{"compound": "a-Zn₀.₆₃In₀.₂₄Ga₀.₁₃O₁.₁₉", "method": "r²SCAN+rVV10", "remark": "a learned potential made the glass", "S_vib(300 K) [k_B per atom]": 2.77, "zero point energy E_ZP [meV atom⁻¹]": 59.6}
{"compound": "a-Al₀.₇₇Si₀.₂₃O₁.₆₁", "method": "r²SCAN+rVV10", "remark": "a learned potential made the glass", "S_vib(300 K) [k_B per atom]": 1.58, "zero point energy E_ZP [meV atom⁻¹]": 94.7}
{"compound": "amorphous Co73Zr15B12", "method": "r2SCAN", "remark": "a learned potential made the glass", "S_vib(300 K) [k_B per atom]": 3.44, "zero point energy E_ZP [meV atom⁻¹]": 41.5}
{"compound": "a-Al–P–O (16.7 at.% Al, 16.7 at.% P and 66.7 at.% O)", "method": "r²SCAN+rVV10", "remark": "a learned potential made the glass", "S_vib(300 K) [k_B per atom]": 1.74, "zero point energy E_ZP [meV atom⁻¹]": 102}
{"compound": "a-C-H (14 at.% H, balance C, density 2.292 g/cm³)", "method": "r²SCAN+rVV10", "remark": "a learned potential made the glass", "S_vib(300 K) [k_B per atom]": 0.611, "zero point energy E_ZP [meV atom⁻¹]": 186}
{"compound": "a-Ge₀.₃₇Sb₀.₁₄Te₀.₄₉", "method": "r²SCAN+rVV10", "remark": "a learned potential made the glass", "S_vib(300 K) [k_B per atom]": 5.57, "zero point energy E_ZP [meV atom⁻¹]": 20.4}
{"compound": "amorphous Si17Te70Se13", "method": "r²SCAN+rVV10", "remark": "a learned potential made the glass", "S_vib(300 K) [k_B per atom]": 5.46, "zero point energy E_ZP [meV atom⁻¹]": 25.1}
{"compound": "amorphous Ni88P12", "method": "r2SCAN", "remark": "a learned potential made the glass; some cells are partly ordered", "S_vib(300 K) [k_B per atom]": 3.57, "zero point energy E_ZP [meV atom⁻¹]": 37.9}
{"compound": "a-Nb₀.₅₇Ti₀.₄₃O₂.₂₈₅", "method": "r²SCAN+rVV10", "remark": "a learned potential made the glass", "S_vib(300 K) [k_B per atom]": 2.23, "zero point energy E_ZP [meV atom⁻¹]": 72.9}
{"compound": "a-Ge₀.₃₂Te₀.₂₄Se₀.₂₅S₀.₁₉", "method": "r²SCAN+rVV10", "remark": "a learned potential made the glass", "S_vib(300 K) [k_B per atom]": 4.77, "zero point energy E_ZP [meV atom⁻¹]": 29.5}
{"compound": "amorphous silicon-carbon (10 at.% Si and 90 at.% C, density 2.062 g/cm³)", "method": "r²SCAN+rVV10", "remark": "a learned potential made the glass", "S_vib(300 K) [k_B per atom]": 0.890, "zero point energy E_ZP [meV atom⁻¹]": 149}
{"compound": "a-Si₀.₇P₀.₁₆Ca₀.₁₄O₁.₉₄", "method": "r²SCAN+rVV10", "remark": "a learned potential made the glass; the cells have voids", "S_vib(300 K) [k_B per atom]": 1.82, "zero point energy E_ZP [meV atom⁻¹]": 100}
{"compound": "a-Ta₀.₇₈Ti₀.₁₇Si₀.₀₅O₂.₃₉", "method": "r²SCAN+rVV10", "remark": "a learned potential made the glass", "S_vib(300 K) [k_B per atom]": 2.38, "zero point energy E_ZP [meV atom⁻¹]": 73.4}
{"compound": "amorphous Si81Ba19 oxynitride with 77% N", "method": "r²SCAN+rVV10", "remark": "a learned potential made the glass", "S_vib(300 K) [k_B per atom]": 1.71, "zero point energy E_ZP [meV atom⁻¹]": 99.4}
{"compound": "a-Si₀.₅₈B₀.₂₃P₀.₁₉O₁.₉₈", "method": "r²SCAN+rVV10", "remark": "a learned potential made the glass", "S_vib(300 K) [k_B per atom]": 1.68, "zero point energy E_ZP [meV atom⁻¹]": 110}
{"compound": "Co₀.₆₆Nb₀.₁₈Ta₀.₁₆ metallic glass", "method": "r2SCAN", "remark": "a learned potential made the glass", "S_vib(300 K) [k_B per atom]": 3.99, "zero point energy E_ZP [meV atom⁻¹]": 32.1}
{"compound": "amorphous silicon aluminum oxynitride (Al/(Si+Al) = 0.4, N/(N+O) = 0.05)", "method": "r²SCAN+rVV10", "remark": "a learned potential made the glass", "S_vib(300 K) [k_B per atom]": 1.66, "zero point energy E_ZP [meV atom⁻¹]": 99.9}
{"compound": "a-Ti₀.₃₃Bi₀.₃₁Ta₀.₂₄La₀.₁₂O₁.₉₀₅", "method": "r²SCAN+rVV10", "remark": "a learned potential made the glass", "S_vib(300 K) [k_B per atom]": 2.69, "zero point energy E_ZP [meV atom⁻¹]": 64.1}
{"compound": "amorphous silicon calcium oxynitride (Ca/(Si+Ca) = 0.28, N/(N+O) = 0.17)", "method": "r²SCAN+rVV10", "remark": "a learned potential made the glass", "S_vib(300 K) [k_B per atom]": 1.84, "zero point energy E_ZP [meV atom⁻¹]": 95.2}
{"compound": "a-Zr₀.₅₄Ta₀.₂₇Ti₀.₁₉O₂.₁₃₅", "method": "r²SCAN+rVV10", "remark": "a learned potential made the glass", "S_vib(300 K) [k_B per atom]": 2.27, "zero point energy E_ZP [meV atom⁻¹]": 70.7}
{"compound": "amorphous ZnO–SnO2 (52 mol% ZnO, 48 mol% SnO2)", "method": "r²SCAN+rVV10", "remark": "a learned potential made the glass", "S_vib(300 K) [k_B per atom]": 2.57, "zero point energy E_ZP [meV atom⁻¹]": 63.7}
{"compound": "amorphous Al65Si35 oxynitride with 20% N", "method": "r²SCAN+rVV10", "remark": "a learned potential made the glass", "S_vib(300 K) [k_B per atom]": 1.52, "zero point energy E_ZP [meV atom⁻¹]": 97.3}
{"compound": "Ni–B metallic glass (75 at.% Ni and 25 at.% B)", "method": "r2SCAN", "remark": "a learned potential made the glass", "S_vib(300 K) [k_B per atom]": 2.93, "zero point energy E_ZP [meV atom⁻¹]": 51.3}
{"compound": "Fe₀.₆₈Ta₀.₀₆B₀.₂₆ metallic glass", "method": "r2SCAN", "remark": "a learned potential made the glass", "S_vib(300 K) [k_B per atom]": 2.87, "zero point energy E_ZP [meV atom⁻¹]": 52.4}
{"compound": "amorphous B58Al42 oxide", "method": "r²SCAN+rVV10", "remark": "a learned potential made the glass", "S_vib(300 K) [k_B per atom]": 1.55, "zero point energy E_ZP [meV atom⁻¹]": 114}
{"compound": "a-Hf₀.₃₃Al₀.₃Y₀.₂₄Ta₀.₁₃O₁.₇₉₅", "method": "r²SCAN+rVV10", "remark": "a learned potential made the glass", "S_vib(300 K) [k_B per atom]": 2.23, "zero point energy E_ZP [meV atom⁻¹]": 72.9}
{"compound": "amorphous Ta41Hf33Ge26 oxide", "method": "r²SCAN+rVV10", "remark": "a learned potential made the glass", "S_vib(300 K) [k_B per atom]": 2.39, "zero point energy E_ZP [meV atom⁻¹]": 72.6}
{"compound": "a-Si–B–C–N (16 at.% Si, 8 at.% B, 57 at.% C and 19 at.% N, density 2.788 g/cm³)", "method": "r²SCAN+rVV10", "remark": "a learned potential made the glass; the alloy has partly unmixed", "S_vib(300 K) [k_B per atom]": 0.867, "zero point energy E_ZP [meV atom⁻¹]": 141}
{"compound": "a-Ti₀.₇₆La₀.₂₄O₁.₈₈", "method": "r²SCAN+rVV10", "remark": "a learned potential made the glass", "S_vib(300 K) [k_B per atom]": 2.27, "zero point energy E_ZP [meV atom⁻¹]": 70.4}
{"compound": "amorphous aluminum zirconium oxynitride (Zr/(Al+Zr) = 0.09, N/(N+O) = 0.41)", "method": "r²SCAN+rVV10", "remark": "a learned potential made the glass", "S_vib(300 K) [k_B per atom]": 1.55, "zero point energy E_ZP [meV atom⁻¹]": 90.6}
{"compound": "amorphous Si58H42 at 1.839 g/cm³", "method": "r²SCAN+rVV10", "remark": "a learned potential made the glass", "S_vib(300 K) [k_B per atom]": 1.82, "zero point energy E_ZP [meV atom⁻¹]": 122}
{"compound": "amorphous silicon boron oxynitride (B/(Si+B) = 0.33, N/(N+O) = 0.14)", "method": "r²SCAN+rVV10", "remark": "a learned potential made the glass", "S_vib(300 K) [k_B per atom]": 1.56, "zero point energy E_ZP [meV atom⁻¹]": 114}